Computed values

Crystal, Space group, Theory, Remark, Result
V₂Pd intermetallic, "Fmmm, #69", r2SCAN meta-GGA, -, cell volume V (12 atoms) 165.0 Å³; volume per atom 13.75 Å³
hexagonal Gd₂O₃, -, DFT (PBE), -, volume of the unit cell (5 atoms) 72.27 Å³
Si₂CGe, "Cm, #8", DFT (PBE), -, unit cell volume (Z = 4) 244.4 Å³; volume per atom 15.28 Å³
barium nickel oxide Ba₆Ni₅O₁₅, "R32, #155", BEEF-vdW, -, "unit-cell volume (hexagonal axes, 78 atoms) 1132 Å³"
NbTeSe, "Pmmn, #59", r2SCAN+D4, -, volume of the conventional unit cell 294.4 Å³; number of formula units Z 4; volume per atom 24.53 Å³
Th₂IBrCl₆, "C2, #5", r2SCAN+rVV10, -, unit cell volume 628.0 Å³; number of atoms in the cell 20
Hf₂ZrGeS₈, "Cmmm, #65", r2SCAN meta-GGA, -, conventional cell volume (Z = 2) 527.7 Å³; volume per atom 21.99 Å³
Ru2Sn3Pb, Fmm2, r2SCAN meta-GGA, -, conventional cell volume 482.9 Å³; number of atoms in the cell 24
Y6AsPSe4, C2/m, N12, -, unit cell volume (24 atoms) 545.9 Å³
Zn₄SSe₂Te, "R3m, #160", PET-OMAD-S (machine-learned potential), -, volume of the unit cell (hexagonal axes) 448.7 Å³; number of formula units Z 3
scandium indium nitride ScInN₂, "P4/nmm, #129", SevenNet-0 (machine-learned potential), -, unit cell volume (8 atoms) 97.78 Å³
Sc2ZnGa3Al9Si, Pmmm, r2SCAN meta-GGA, -, volume of the unit cell (Z = 1) 261.1 Å³
AuCOBr, "Pmmn, #59", DFT-LDA, doubtful: it relaxed to a cell whose proportions differ from the given one's by over 8%, cell volume V 172.0 Å³; number of formula units Z 2
Al₆P₃As₂Sb, "Pmm2, #25", PET-MAD-S 1.6 (machine-learned potential), -, cell volume V 272.1 Å³; number of formula units Z 1
magnesium zinc mercury selenide MgZn₂HgSe₄, "Pmm2, #25", r2SCAN meta-GGA, -, unit-cell volume 201.3 Å³; number of atoms in the cell 8
Bi2O2S, Pnnm, PET-OMat-S (machine-learned potential), -, unit-cell volume 184.1 Å³; number of formula units Z 2; volume per atom 18.41 Å³
Au₃PO₄, "P4̄3m, #215", MS0, -, volume of the conventional unit cell (Z = 1) 117.9 Å³; volume per atom 14.73 Å³
Si2C, P3m1, DFT-LDA, -, unit-cell volume 147.2 Å³; number of formula units Z 4
Na2Bi2Se3S, Imm2, DFT (PBE), -, cell volume 421.6 Å³; number of atoms in the cell 16; volume per atom 26.35 Å³
Ge₃Si₃N₈, "R3, #146", MACE-MPA-0+D3(BJ) (machine-learned potential), -, unit cell volume (hexagonal axes) 442.4 Å³; number of formula units Z 3
tin hafnium oxide SnHfO₃, "Pm3̄m, #221", rSCAN, -, unit-cell volume 69.83 Å³; number of atoms in the cell 5; volume per atom 13.97 Å³
actinium rhodium hydride AcRhH₆, "R3̄m, #166", r2SCAN meta-GGA, -, volume of the conventional unit cell (hexagonal axes) 242.7 Å³; number of atoms in the cell 24; volume per atom 10.11 Å³
BaZnOSe, "Cmcm, #63", r2SCANh, -, unit cell volume 333.8 Å³; number of formula units Z 4
Cu6Ga2N, Fm-3m, HSE06 hybrid DFT, -, conventional cell volume 447.1 Å³; number of atoms in the cell 36